SnIn₂STe₂ (P3m1) was studied in DFT-HSE06, where its lowest zone-center optical phonon frequency (negative if imaginary) equals 38.95 cm^-1.
rhombohedral MoS₂ (0001)/tetragonal MgF₂ (101) was studied in r2SCAN+rVV10 with HSE06 band edges, where its valence band step from the substrate to the film equals 4.91 eV and its conduction band step from the substrate to the film equals -3.31 eV.
Within DFT-PBEsol, In2Al5As4P3 (R3m) (at 1 GPa) is found to have a conduction-band effective mass of 0.35 m0.
Within DFT-r2SCAN, PtV₂N (P6₃/mmc) is found to have a ⟨q_Bader⟩(V) of 1.39 e, a ⟨q_Bader⟩(Pt) of -1.03 e and a ⟨q_Bader⟩(N) of -1.75 e.
Mo₃VZr₂ (101̄1) (R3̄m) (terminated by VMo₂ over Zr) was studied in DFT-r2SCAN, where its workfunction equals 4.49 eV.
Al incorporated on the Ti sublattice (Al_Ti) in TiHf₇O₁₆ (P1) was studied in r2SCAN with HSE06 band edges, where its number of unpaired spins in charge state +2 equals 1, its number of unpaired spins in charge state +1 equals 0.00, its number of unpaired spins in charge state 0 equals 1 and its number of unpaired spins in charge state -1 equals 0.00.
Within HSE06 with spin–orbit coupling, electron carriers in SrYO₄B (Pnma) is found to have a Seebeck coefficient (1e+18 cm⁻³ doping, 600 K) of -510 uV/K, a Seebeck coefficient (1e+19 cm⁻³ doping, 600 K) of -314 uV/K, a Seebeck coefficient (1e+20 cm⁻³ doping, 600 K) of -139 uV/K and a Seebeck coefficient (1e+21 cm⁻³ doping, 600 K) of -52 uV/K.
Rh₅TiSc₂B₂ (100) (P4/mbm) (terminated by Sc over Rh) was studied in DFT-r2SCAN, where its workfunction equals 4.15 eV.
Within r2SCAN+rVV10, NbWCN (Pmma) (on the lattice of TaNbCN) is found to have a DOS within ~0.2 eV of EF of 0.246 states/eV per atom.
Within DFT-r2SCAN, Nb₂Sr₄O₉ (P6₃/m) is found to have an ωLO,max of 789 cm^-1.
Hg₈S₃SeTe₄ (P3m1) was studied in DFT-HSE06, where its calculated band gap equals 0.00 eV.
TcOsSrNaO₆ (R3) was studied in DFT-r2SCAN, where its mass density equals 7.00 g/cc, its energy relative to the most stable decomposition products equals 8 meV/atom and its cohesive energy of the solid equals 5.36 eV atom⁻¹.